## orthorhombic V2Pd3 (Cmcm)
MEAM (force field) results
unit cell volume (Z = 4): 288.2 Å³
volume per atom: 14.41 Å³

## hexagonal Sc6FeAs2 (P-62m)
r2SCAN meta-GGA results
conventional cell volume (Z = 1): 179.7 Å³

## monoclinic AgGeF3 (P21/c)
r2SCAN meta-GGA results
unit-cell volume (20 atoms): 326.0 Å³

## trigonal CdZnO2 (P3m1)
SevenNet-0 (machine-learned potential) results
unit cell volume: 58.44 Å³
number of formula units Z: 1
volume per atom: 14.61 Å³

## LaAlO3 (Imma)
r2SCAN meta-GGA results
unit-cell volume (20 atoms): 218.0 Å³

## tetragonal YAgF4 (P4/mmm)
r2SCAN meta-GGA results
unit cell volume: 85.26 Å³
number of formula units Z: 1

## TiPd5Hg2 (P4/mmm)
r2SCAN meta-GGA results
unit cell volume (Z = 1): 128.7 Å³
volume per atom: 16.09 Å³

## trigonal RbTi2N3 (P-3m1)
DFT (PBEsol) results
unit-cell volume (6 atoms): 72.06 Å³
volume per atom: 12.01 Å³

## hexagonal YCo4B (P6/mmm)
DFT (PBEsol) results
cell volume (Z = 2): 142.2 Å³

## WC-type niobium nitride
HSEsol results
volume of the unit cell: 20.99 Å³
number of formula units Z: 1
volume per atom: 10.50 Å³

## cubic IrPb2 (Fm-3m)
OFR2 results
volume of the conventional unit cell (12 atoms): 287.3 Å³

## orthorhombic Ag2GaAlS4 (Aem2)
DFT (PBE) results
cell volume V: 712.4 Å³
number of formula units Z: 4

## orthorhombic Rb2GeAs2 (Ibam)
r²SCAN+rVV10 results
unit cell volume (20 atoms): 658.0 Å³
volume per atom: 32.90 Å³

## LaYO3 (Cm)
HSE06 hybrid DFT results
unit cell volume: 458.1 Å³
number of formula units Z: 6

## trigonal ordered Cd0.875Zn0.125S0.75Se0.25 (P3m1)
r2SCAN meta-GGA results
conventional cell volume: 408.6 Å³
number of atoms in the cell: 16

## orthorhombic Pd6Au5As (Immm)
r2SCAN meta-GGA results
unit cell volume: 387.6 Å³
number of formula units Z: 2
volume per atom: 16.15 Å³

## orthorhombic HfTiZr6 (Cmmm)
r2SCAN meta-GGA results
volume of the unit cell: 355.8 Å³
number of formula units Z: 2
volume per atom: 22.24 Å³

## rhombohedral Ge4C (R3m)
r2SCAN meta-GGA results
unit-cell volume (hexagonal axes, Z = 6): 552.3 Å³

## hexagonal cadmium telluride
Stillinger-Weber (force field) results
unit cell volume: 137.7 Å³
number of atoms in the cell: 4

## rhombohedral NiAg2Al5 (R3m)
EAM (force field) results
conventional cell volume (hexagonal axes): 385.8 Å³
number of atoms in the cell: 24
volume per atom: 16.08 Å³

## η-Mn3N2 (I4/mmm)
r2SCAN meta-GGA results
unit-cell volume (10 atoms): 105.8 Å³
volume per atom: 10.58 Å³

## orthorhombic LaMoO3 (Pnma)
r²SCAN+U results
unit cell volume (Z = 4): 269.2 Å³

## orthorhombic potassium tetrafluorocuprate(II) (Cmce)
r2SCAN meta-GGA results
cell volume (28 atoms): 432.3 Å³
volume per atom: 15.44 Å³

## monoclinic Ta18HgGe11 (C2)
r2SCAN meta-GGA results
cell volume (Z = 2): 1001 Å³

## monoclinic Li3Ti4(N3)N6 (C2/m)
r²SCAN+D4 results
volume of the unit cell (Z = 2): 304.3 Å³

## trigonal Hg3S2Te (P3m1)
Stillinger-Weber (force field) results
cell volume V: 165.5 Å³
number of atoms in the cell: 6

## monoclinic TaNbAs2P2 (Cm)
SevenNet-0 (machine-learned potential) results
unit cell volume: 420.0 Å³
number of formula units Z: 4
volume per atom: 17.50 Å³

## orthorhombic Ca2IrO4 (Cmce)
MACE-MPA-0 (machine-learned potential) results
cell volume (Z = 4): 361.4 Å³

## Cd5S2Se2Te (I-4m2)
PBE+D3(BJ) results
conventional cell volume: 570.0 Å³
number of formula units Z: 2

## monoclinic Ba3SiSe2S2O (Cm)
DFT (PBEsol) results
unit cell volume (18 atoms): 508.1 Å³
volume per atom: 28.23 Å³

## HfAu5 (P-62m)
HSE06 hybrid DFT results
unit cell volume (6 atoms): 107.2 Å³

## triclinic copper(II) tantalate (P-1)
r²SCAN+U results
unit cell volume (Z = 1): 111.7 Å³
volume per atom: 12.41 Å³